Simulation summary

B3V17Y2 in R-3m was studied in DFT (PBE), where its unit cell volume (hexagonal axes) equals 964.3 Å³ and its number of atoms in the cell equals 66. Sr3CdO4 in Pm-3m was studied in r2SCAN meta-GGA, where its unit cell volume equals 128.9 Å³ and its number of formula units Z equals 1. GaInSe4Tl2 in I-42m was studied in DFT-LDA, where its unit cell volume equals 407.8 Å³ and its number of formula units Z equals 2. CoSiTm in P4/nmm was studied in r2SCAN meta-GGA, where its unit cell volume (Z = 2) equals 99.42 Å³ and its volume per atom equals 16.57 Å³. BeTa in Fd-3m was studied in r2SCAN meta-GGA, where its unit cell volume equals 1256 Å³, its number of formula units Z equals 48 and its volume per atom equals 13.08 Å³. Within DFT-LDA, AgGaSeTe in Cm is found to have a unit cell volume of 174.1 Å³ and a number of atoms in the cell of 8. Within HSE06 hybrid DFT, CuLiZn2 in Immm is found to have a unit cell volume (Z = 2) of 106.8 Å³. Within PET-OMat-S (machine-learned potential), IrSi in Pm-3m is found to have a unit cell volume (Z = 1) of 27.09 Å³. Ge3Si3N8 in R3 was studied in PET-OMat-S (machine-learned potential), where its unit cell volume (hexagonal axes) equals 448.4 Å³, its number of formula units Z equals 3 and its volume per atom equals 10.68 Å³. Mo3W in Pm-3n was studied in PET-MAD-S 1.6 (machine-learned potential), where its unit cell volume (8 atoms) equals 127.3 Å³. Within r²SCANh, N6Ti2Zn3Zr in Cmc21 is found to have a unit cell volume (48 atoms) of 535.2 Å³ and a volume per atom of 11.15 Å³. Be2HgSe4Zn in Cm was studied in CHGNet 0.3.0 (machine-learned potential), where its unit cell volume (16 atoms) equals 342.1 Å³ and its volume per atom equals 21.38 Å³. Li2GeN2 in I4/mmm was studied in r2SCAN meta-GGA, where its unit cell volume (10 atoms) equals 144.5 Å³. Within r2SCAN meta-GGA, GaN in P6cc is found to have a unit cell volume of 337.7 Å³ and a number of formula units Z of 12. InN5Sc4 in R-3m was studied in r2SCAN meta-GGA, where its unit cell volume (hexagonal axes, 30 atoms) equals 351.4 Å³ and its volume per atom equals 11.71 Å³. CGeMoSn in P3m1 was studied in DFT (PBEsol), where its unit cell volume equals 71.94 Å³, its number of atoms in the cell equals 4 and its volume per atom equals 17.98 Å³. Si2TeTi5 in I4/mcm was studied in r2SCAN meta-GGA, where its unit cell volume equals 521.6 Å³ and its number of atoms in the cell equals 32. Within Stillinger-Weber (force field), CdHg3Te4 in Cm is found to have a unit cell volume of 540.3 Å³, a number of atoms in the cell of 16 and a volume per atom of 33.77 Å³. Within DFT (PBEsol), As3Ga5P2 in Cm is found to have a unit cell volume of 431.7 Å³ and a number of atoms in the cell of 20. Within r2SCAN meta-GGA, B7Nb4 in P-6m2 is found to have a unit cell volume (Z = 1) of 108.5 Å³ and a volume per atom of 9.860 Å³. Cs3F6Ga in Fm-3m was studied in r²SCAN+rVV10, where its unit cell volume equals 808.8 Å³ and its number of atoms in the cell equals 40. GaAlAsSb in P3m1 was studied in DFT (PBE), where its unit cell volume equals 214.7 Å³ and its number of formula units Z equals 2. Ge3Sc5 in P63/mcm was studied in PET-OMat-S (machine-learned potential), where its unit cell volume equals 324.4 Å³, its number of formula units Z equals 2 and its volume per atom equals 20.27 Å³. Within r²SCANh, O7V4 in P-1 is found to have a unit cell volume (Z = 2) of 220.9 Å³. Na2O3U in C2/m was studied in MACE-MPA-0+D3(BJ) (machine-learned potential), where its unit cell volume equals 332.8 Å³ and its number of atoms in the cell equals 24. Within r2SCAN meta-GGA, GdPdZn in P-62m is found to have a unit cell volume of 178.7 Å³, a number of formula units Z of 3 and a volume per atom of 19.85 Å³. Ag3Cu2IrNi in Cm was studied in SevenNet-l3i5 (machine-learned potential), where its unit cell volume equals 208.2 Å³ and its number of formula units Z equals 2. AlLaPd2 in R-3m was studied in HSE06 hybrid DFT, where its unit cell volume (hexagonal axes) equals 250.5 Å³ and its number of atoms in the cell equals 12. Mo2Re in Fmmm was studied in PET-OMAD-S (machine-learned potential), where its unit cell volume equals 181.1 Å³ and its number of formula units Z equals 4. Within SCAN, C3Si in P-4m2 is found to have a unit cell volume of 31.80 Å³ and a number of atoms in the cell of 4. Within r2SCAN meta-GGA, PdSbSc in P63/mmc is found to have a unit cell volume of 122.2 Å³, a number of atoms in the cell of 6 and a volume per atom of 20.36 Å³. Within PET-OMat-S (machine-learned potential), AuIn2Ni11Sc2 in I4/mmm is found to have a unit cell volume of 425.9 Å³ and a number of formula units Z of 2.